| formula | symmetry | functional | m_e* [mₑ] |
|---|---|---|---|
| C₅H₄CdN₁₀ | P1̄ | r2SCAN+rVV10 | 18.00 |